First-principles data

Task: estimate the LDA result for CoPtCu (Imm2).
Answer: unit cell volume 72.76 Å³ and number of formula units Z 2

Q: What does PBEsol give for Rb2ReBr6 (Fm-3m) (remark: not the ground state)?
A: The unit cell volume (36 atoms) is 1139 Å³.

Q: What does HSE06 give for InAl3Sb4 (P1)?
A: The unit cell volume is 245.2 Å³ and the number of formula units Z is 1.

Task: estimate the PET-OMAD-S+D3(BJ) (machine-learned potential) result for AlGa3P4 (P-43m).
Answer: unit cell volume 157.2 Å³, number of formula units Z 1 and volume per atom 19.66 Å³

Q: What does PBE give for Sc2LuAlO6 (R3)?
A: The unit cell volume (hexagonal axes) is 343.3 Å³ and the number of atoms in the cell is 30.

Q: What does r2SCAN give for Y3NCl6 (P-1)?
A: The unit cell volume is 473.8 Å³ and the number of atoms in the cell is 20.

Q: What does r2SCAN give for ZrPtZnIn (Imm2)?
A: The unit cell volume (Z = 2) is 143.1 Å³.

Task: estimate the r2SCAN result for NaHf2Ta2Al13Si (P4/nmm).
Answer: unit cell volume (38 atoms) 639.9 Å³

Q: What does r2SCANh give for Li2GeN2 (P21/c)?
A: The unit cell volume is 198.6 Å³, the number of formula units Z is 4 and the volume per atom is 9.930 Å³.

Task: estimate the AM05 result for VAu3 (P4/nmm).
Answer: unit cell volume 128.2 Å³ and number of atoms in the cell 8

Task: estimate the PBEsol result for Au5Sn4 (I4/m).
Answer: unit cell volume (18 atoms) 422.5 Å³

Task: estimate the rev-vdW-DF2 result for Al2NP (Pmma) (remark: doubtful: the cells may differ in a second way, such as a distortion that only some of them made, so their differences needn't come from the stated change).
Answer: unit cell volume (Z = 2) 115.8 Å³